Simulation summary

compound & case & theory & remark & ΔE$_{f}$(q = +3) with the Fermi energy at the VBM [eV] & ΔE$_{f}$(q = +2) with the Fermi energy at the VBM [eV] & ΔE$_{f}$(q = +1) with the Fermi energy at the VBM [eV] & ΔE$_{f}$(q = 0) with the Fermi energy at the VBM [eV] & ΔE$_{f}$(q = -1) with the Fermi energy at the VBM [eV] & ΔE$_{f}$(q = -2) with the Fermi energy at the VBM [eV] \\
\hline
CuPt-ordered GaAs$_{0.5}$P$_{0.5}$ & arsenic vacancy (V$_\text{As}$), Δμ at the growth limit of lowest defect ΔH$_{f}$ & r2SCAN with HSE06 band edges & further charges may be stable & 2.26 & 2.31 & 2.00 & 2.65 & 3.43 & 4.76 \\